Calculated properties

Compound	Symmetry	Theory	Result	experimental value
C8H12NNaO10	P-1, no. 2	r2SCAN+rVV10	distance to the convex hull 221 meV/atom; E_coh per atom 4.63 eV/atom; volumetric mass density 1.70 g/cc	-
monoclinic bismuth manganite	C2/c, no. 15	r2SCAN+U	net magnetic moment μ 0.80 μB per atom	saturation moment per atom = 0.72 μB (monoclinic perovskite)